Computed values

r²SCAN gives ordered HgSn0.5Si0.5P2 [I-4] a density of 6.00 g/cm³, an energy above competing phases of 16 meV/atom and a cohesive energy of 2.86 eV/atom. r2SCAN+U+rVV10 gives Rb3Na3MnBr8 [R-3m] a hole mass (in the ab plane) of 4.6 m_e and a hole mass (along c) of 19 m_e. r2SCAN with HSE06 band edges predicts that interstitial H in Pb4Zr3TiO12 [P1] (in the growth that favours it most) has a formation energy with Fermi level in mid gap of 0.65 eV. r2SCAN+SOC predicts that holes in Hg2Ge2AsP3 [C2] (remark: The undoped crystal's own electrons and holes change the coefficient by 10 μV/K or more up to 10¹⁸ per cm³ at 300 K, up to 10¹⁹ at 600 K and up to 10¹⁹ at 900 K, and the second set's often at heavier doping and lower temperature too. Those values, of which some even have their sign reversed, hang on the gap, and on giving electrons and holes the same relaxation time. r2SCAN usually makes a gap too narrow. HSE06 gives these bands a gap of 0.49 eV) has a highest power factor over relaxation time (300 K) of 8.3 ×10¹⁰ W/(m K² s), a highest power factor over relaxation time (600 K) of 29 ×10¹⁰ W/(m K² s) and a highest power factor over relaxation time (900 K) of 53 ×10¹⁰ W/(m K² s). r2SCAN with HSE06 band edges predicts that crystalline hafnium nitride/hafnium silicate, interfacial oxygen 2 nm⁻² (remark: a learned potential made the glass; doubtful) has a hole barrier of 4.481 eV. r²SCAN predicts that Hf2MoAu [P4/mmm] has a mean Bader charge (Hf) of 1.32 e, a mean Bader charge (Mo) of -1.10 e and a mean Bader charge (Au) of -1.53 e. r²SCAN gives Ti3Ga7 [C2/m] a formation energy of -0.43 eV per atom. r2SCAN+rVV10 predicts that NdRhO3(100) deposited on zinc oxide (10-10) has a work of separation of 1.86 J/m², a shortest distance across of 1.94 Å and an interface dipole of -0.224 eV. r²SCAN predicts that BaCuTe2O7 [Ama2] (at a temperature of 300 K) has a median speed (heat carriers along the worst direction) of 1.8 km/s and a median lifetime (heat carriers along the worst direction) of 26 ps. r2SCAN+rVV10 predicts that Tl3PmSm2S6 [C2/m] (remark: 4f levels left out) has an energy above hull of 0.0 meV/atom, a density of 6.42 g/cm³ and a formation energy with spin-orbit coupling of -1.668 eV/atom. optB88-vdW gives the (100) facet of SrCo2Ga2 [P4/nmm] (d_slab = 4.2 Å) a magnetic moment of 0.23 μB per atom. r²SCAN gives Ge4Si5C3 [Cm] (at 4 GPa) (remark: doubtful) a shortest distance from Ge to its first shell of neighbours of 1.825 Å and a longest distance from Ge to its first shell of neighbours of 2.846 Å. r2SCAN+SOC gives Zr2VMn3 [P6_3/mmc] an orbital moments (spins along a, V) of -0.025 μB. GGA-PBEsol gives In6AlGaP8 [Amm2] a volume of 24.0 Å³ per atom. r²SCAN gives Ti5WRh4 [P4/mmm] an electrons per atom (filled shells, Ti 3d) of 2.8, a band centre from the Fermi level (filled shells, Ti 3d) of -2.56 eV, an electrons per atom (filled shells, W 5d) of 5.2, a band centre from the Fermi level (filled shells, W 5d) of -2.03 eV, an electrons per atom (filled shells, Rh 4d) of 8.3 and a band centre from the Fermi level (filled shells, Rh 4d) of -3.56 eV. r²SCAN predicts that Ce3CuSiS7 [P6_3] (at a temperature of 600 K) has a frequency below which heat is carried in 100 nm grains (50%) of 42 cm-1 and a frequency below which heat is carried in 100 nm grains (90%) of 111 cm-1. r²SCAN gives La2ScInO [P4/mmm] a site moments (La) of 0.05 μB and a site moments (Sc) of 0.13 μB. r2SCAN+rVV10 predicts that amorphous Sn0.57Ga0.23Ge0.2O1.89 (remark: a learned potential made the glass) has a mean Born charge (Ga) of 3.12 e, a mean Born charge (Ge) of 3.59 e, a mean Born charge (O) of -1.99 e and a mean Born charge (Sn) of 4.06 e. r2SCAN+U gives the (110) facet of NiMnO2F2 [P2/c] (top layer F, then O) an empty surface states below conduction bottom of 0.27 eV and a tensile surface stress averaged over directions of -0.1 N/m. r²SCAN predicts that SZO [P4/mbm] has a distance to the next valence band of 0.00 eV. mBEEF predicts that AuSnBi2 [Pmmn] has a density of states within about 0.2 eV of the Fermi level of 0.456 states/eV per atom. GGA-PBEsol gives VCoGe [P6_3/mmc] (under biaxial strain of -1.6% in the (0001) plane) (remark: doubtful: the average over energy may be far from the value at the Fermi level itself, and can even change the other way) a density of states within about 0.2 eV of the Fermi level of 1.039 states/eV per atom. r2SCAN+rVV10 gives Cs3Re2NCl10 [I4/mmm] a formation energy of -1.52 eV per atom. r²SCAN predicts that antimony-121 Mössbauer spectra of FeSb2O4 [P4_2/mbc] has an isomer shift against InSb (Sb) of -2.57 mm/s, a quadrupole coupling (Sb) of 16.36 mm/s, a field gradient Vzz (Sb) of -37.3 ×10²¹ V/m² and a field gradient's asymmetry (Sb) of 0.12. HSE predicts that the random-alloy phase of Zn0.25Mg0.75GeP2 [I-42d] has a gaps to the conduction edge at other points (near k = (0.14, 0, 1)) of 2.12 eV and a gaps to the conduction edge at other points (zone-boundary point k = (0.5, 0.5, 0)) of 2.32 eV. r2SCAN+rVV10 predicts that Pb2PoI2 [R-3m] has a distance to the next valence band of 0.40 eV. r2SCAN+rVV10 and r2SCAN predicts that Sr2CaP4 [Fdd2] has a strongest infrared line of 228 cm-1, a strongest infrared line's intensity of 614 km/mol, a total infrared intensity of 2421 km/mol and a highest polar longitudinal frequency of 411 cm-1. GGA-PBEsol predicts that Cd2Zn5S4Se3 [R3m] has a hole mass (harmonic mean over directions) of 0.385 m_e. HSE gives Ba3Nb2VO9 [P-3m1] a theoretical least direct gap of 1.61 eV. r²SCAN predicts that the (112) facet of Sr3AlHO4 [I4/mcm] (top layer half a plane of Sr4O2, then 2 O) has an outer atoms move out from slab middle (O) of -0.22 Å. DFT-LDA predicts that Ag3Mn3VTe8 [R-3m] has a magnetic moment of 0.81 μB per atom. HSE predicts that TlTi2Cl6 [C2/m] has a theoretical band gap of 0.99 eV.